DFT results

r2SCAN gives BaRuIrO6 (space group P312) (at 300 kelvin) a v_median of heat carriers along the axis of largest κ of 1.9 km/s and a median lifetime of heat-carrying phonons along the direction of highest thermal conductivity of 8.0 ps. r2SCAN gives ordered Ge0.5Si0.5O2 (space group P3_121) (at 600 kelvin) a v_median of heat carriers along the axis of largest κ of 2.7 km/s and a median lifetime of heat-carrying phonons along the direction of highest thermal conductivity of 6.3 ps. r2SCAN gives RbCr5S8 (space group C2/m) (at 300 kelvin) a median heat-carrier speed in the least thermally conductive direction of 1.8 km/s and a median phonon lifetime (heat-carrying modes, minimum-κ direction) of 19 ps. r²SCAN+rVV10 predicts that Ba2InTiS5 (space group Cmc2_1) (at 300 kelvin) has a v_median of heat carriers along the axis of largest κ of 1.8 km/s and a median lifetime of heat-carrying phonons along the direction of highest thermal conductivity of 7.6 ps. r2SCAN gives Ta2S (space group Pbcm) (at 600 kelvin) a v_median of heat carriers along the axis of largest κ of 1.6 km/s and a median lifetime of heat-carrying phonons along the direction of highest thermal conductivity of 12 ps. r2SCAN gives MoPt2-type VPt2 (at 300 kelvin) a v_median of heat carriers along the axis of largest κ of 1.5 km/s and a median lifetime of heat-carrying phonons along the direction of highest thermal conductivity of 7.9 ps. r2SCAN gives YGe3 (space group Cmcm) (at 300 kelvin) a median heat-carrier speed in the least thermally conductive direction of 2.7 km/s and a median phonon lifetime (heat-carrying modes, minimum-κ direction) of 26 ps. r2SCAN gives CaCu3O4 (space group Cmmm) (at 300 kelvin) a median heat-carrier speed in the least thermally conductive direction of 2.6 km/s and a median phonon lifetime (heat-carrying modes, minimum-κ direction) of 2.7 ps. r2SCAN gives MgO (space group Ibam) (at 300 K) a v_median of heat carriers along the axis of largest κ of 4.8 km/s and a median lifetime of heat-carrying phonons along the direction of highest thermal conductivity of 12 ps. r²SCAN+U gives AgMn3O8 (space group C2/m) (at 300 kelvin) a v_median of heat carriers along the axis of largest κ of 2.1 km/s and a median lifetime of heat-carrying phonons along the direction of highest thermal conductivity of 4.3 ps. r2SCAN predicts that YOS (space group Cmce) (at 300 kelvin) has a median heat-carrier speed in the least thermally conductive direction of 3.0 km/s and a median phonon lifetime (heat-carrying modes, minimum-κ direction) of 11 ps. r2SCAN predicts that Sr2NH (space group R-3m) (at 300 kelvin) has a v_median of heat carriers along the axis of largest κ of 2.0 km/s and a median lifetime of heat-carrying phonons along the direction of highest thermal conductivity of 10 ps. r2SCAN predicts that Al5As2PSe3 (space group Pmm2) (at 600 kelvin) has a median heat-carrier speed in the least thermally conductive direction of 1.9 km/s and a median phonon lifetime (heat-carrying modes, minimum-κ direction) of 32 ps. r2SCAN predicts that BaRhAsO6 (space group P312) (at 300 kelvin) has a median heat-carrier speed in the least thermally conductive direction of 2.0 km/s and a median phonon lifetime (heat-carrying modes, minimum-κ direction) of 14 ps. r2SCAN gives BaNb2O6 (space group Pbam) (at 300 kelvin) a v_median of heat carriers along the axis of largest κ of 3.8 km/s and a median lifetime of heat-carrying phonons along the direction of highest thermal conductivity of 0.83 ps. r2SCAN gives Ba2CdB6O12 (space group R-3) (at 300 kelvin) a median phonon group velocity (heat-carrying modes) of 2.7 km/s.